Calculated properties

When positive charge carriers (holes) in bismuth tungstate (space group P42/mnm) is calculated with r²SCAN with spin–orbit coupling, the maximum PF/τ at 300 K with a Seebeck coefficient of at least 100 μV/K in magnitude is 7.6 ×10¹⁰ W/(m K² s).
When positive charge carriers (holes) in O5TaV (space group Pnma) is calculated with r²SCAN with spin–orbit coupling, the maximum PF/τ at 300 K is 13 ×10¹⁰ W/(m K² s), the maximum PF/τ at 600 K is 20 ×10¹⁰ W/(m K² s) and the maximum PF/τ at 900 K is 23 ×10¹⁰ W/(m K² s).
When positive charge carriers (holes) in ClErS (space group Pmmn) is calculated with r²SCAN with spin–orbit coupling, the maximum PF/τ at 300 K is 8.2 ×10¹⁰ W/(m K² s), the maximum PF/τ at 600 K is 23 ×10¹⁰ W/(m K² s) and the maximum PF/τ at 900 K is 39 ×10¹⁰ W/(m K² s).
When positive charge carriers (holes) in MgO4Zn3 (space group Pmn21) is calculated with r²SCAN with spin–orbit coupling, the maximum PF/τ at 300 K is 16 ×10¹⁰ W/(m K² s), the maximum PF/τ at 600 K is 37 ×10¹⁰ W/(m K² s) and the maximum PF/τ at 900 K is 50 ×10¹⁰ W/(m K² s).
We ran HSE06 with spin–orbit coupling on positive charge carriers (holes) in Ruddlesden–Popper LaNaO4Ti (remark: The holes are so heavy that they may hop rather than move in bands, which the calculation assumes) and found that its maximum PF/τ at 300 K is 17 ×10¹⁰ W/(m K² s), its maximum PF/τ at 600 K is 31 ×10¹⁰ W/(m K² s) and its maximum PF/τ at 900 K is 43 ×10¹⁰ W/(m K² s).
When positive charge carriers (holes) in lead uranate (space group Pbcm) is calculated with HSE06 with spin–orbit coupling, the maximum PF/τ at 300 K is 4.0 ×10¹⁰ W/(m K² s), the maximum PF/τ at 600 K is 10 ×10¹⁰ W/(m K² s) and the maximum PF/τ at 900 K is 16 ×10¹⁰ W/(m K² s).
We ran r²SCAN with spin–orbit coupling on mobile electrons in lithium azide (space group C2/m) and found that its maximum PF/τ at 300 K is 16 ×10¹⁰ W/(m K² s), its maximum PF/τ at 600 K is 49 ×10¹⁰ W/(m K² s) and its maximum PF/τ at 900 K is 75 ×10¹⁰ W/(m K² s).
When mobile electrons in Ca2O6SnZr (space group R3) is calculated with HSE06 with spin–orbit coupling, the maximum PF/τ at 300 K is 12 ×10¹⁰ W/(m K² s), the maximum PF/τ at 600 K is 32 ×10¹⁰ W/(m K² s) and the maximum PF/τ at 900 K is 50 ×10¹⁰ W/(m K² s).
We ran HSE06 with spin–orbit coupling on mobile electrons in BaS2Sn (space group P21/c) and found that its maximum PF/τ at 300 K is 11 ×10¹⁰ W/(m K² s), its maximum PF/τ at 600 K is 30 ×10¹⁰ W/(m K² s) and its maximum PF/τ at 900 K is 45 ×10¹⁰ W/(m K² s).
When positive charge carriers (holes) in Au2BaS4Sn (space group C2221) is calculated with HSE06 with spin–orbit coupling, the maximum PF/τ at 300 K is 3.0 ×10¹⁰ W/(m K² s), the maximum PF/τ at 600 K is 7.8 ×10¹⁰ W/(m K² s) and the maximum PF/τ at 900 K is 13 ×10¹⁰ W/(m K² s).
When positive charge carriers (holes) in O3SnTl2 (space group Pnma) is calculated with r²SCAN with spin–orbit coupling, the maximum PF/τ at 300 K is 17 ×10¹⁰ W/(m K² s), the maximum PF/τ at 600 K is 24 ×10¹⁰ W/(m K² s) and the maximum PF/τ at 900 K is 29 ×10¹⁰ W/(m K² s).
When electrons in Zr3Pt4Sb4 (space group I-42m) is calculated with r²SCAN with spin–orbit coupling (remark: The undoped crystal's own electrons and holes change the coefficient by 10 μV/K or more up to 10¹⁸ per cm³ at 900 K, and the second set's often at heavier doping and lower temperature too. Those values hang on the gap, and on giving electrons and holes the same relaxation time. HSE06 gives these bands a gap of 1.31 eV), the maximum PF/τ at 300 K is 11 ×10¹⁰ W/(m K² s), the maximum PF/τ at 600 K is 35 ×10¹⁰ W/(m K² s) and the maximum PF/τ at 900 K is 57 ×10¹⁰ W/(m K² s).